Calculated properties

Calculations on half-Heusler PdMgSb (F-43m, no. 216) with r2SCAN yield a mismatch between the filled Pd d states and copper's of 0.23 eV.